According to HSE06 hybrid DFT, InSiO3 (#162) has a unit cell volume (Z = 2) of 135.1 Å³.

According to DFT (PBEsol), GeN3Br (#11) has a cell volume V of 178.1 Å³, a number of formula units Z of 2 and a volume per atom of 17.81 Å³.

At the MACE-MPA-0 (machine-learned potential) level, Ba2IrZnS6 (Fm-3m) shows a volume of the unit cell (40 atoms) of 918.0 Å³.

At the rev-vdW-DF2 level, Ge3S5Se (#146) shows a volume of the unit cell (hexagonal axes) of 548.2 Å³, a number of atoms in the cell of 27 and a volume per atom of 20.30 Å³.

At the r2SCAN+U level, zinc nickel platinum oxide (ZnNiPt2O4) (#22) shows a unit cell volume (Z = 4) of 387.5 Å³.

According to DFT-LDA, BaZnIn3 (I-4m2) has a unit cell volume of 259.8 Å³, a number of atoms in the cell of 10 and a volume per atom of 25.98 Å³.

According to DFT (PBEsol), ordered CoGe0.25Si0.75 (#146) has a unit cell volume (hexagonal axes, 24 atoms) of 263.3 Å³ and a volume per atom of 10.97 Å³.

According to DFT (PBEsol), scandium tin arsenide (Sc2SnAs) (#166) has a unit-cell volume (hexagonal axes, 12 atoms) of 263.4 Å³ and a volume per atom of 21.95 Å³.

At the DFT (PBEsol) level, francium manganese iodide (Fr2MnI6) (#225) shows a unit cell volume (Z = 4) of 1447 Å³.

At the r2SCAN+rVV10 level, Cs2Cd2Te2S (C2/m) shows a unit cell volume of 515.9 Å³ and a number of formula units Z of 2.

According to MACE-MPA-0 (machine-learned potential), yttrium titanium oxide (YTiO3) (#167) has a volume of the unit cell (hexagonal axes, Z = 6) of 353.1 Å³.

According to DFT (PBEsol), cadmium zinc telluride (CdZn4Te5) (#119) has a volume of the unit cell of 581.7 Å³ and a number of formula units Z of 2.

According to DFT (PBEsol), Bi2O2Te (I4/mmm) has a unit cell volume (10 atoms) of 198.1 Å³.

According to DFT-LDA, α-lead monoxide has a cell volume V (4 atoms) of 77.66 Å³ and a volume per atom of 19.41 Å³.

At the r2SCAN meta-GGA level, ordered In0.2Al0.2Ga0.6P0.6As0.4 (#8) shows a unit cell volume of 445.8 Å³ and a number of atoms in the cell of 20.

At the r2SCAN meta-GGA level, Y2Mn2Co15 (R-3m) shows a unit cell volume (hexagonal axes, Z = 3) of 733.0 Å³ and a volume per atom of 12.86 Å³.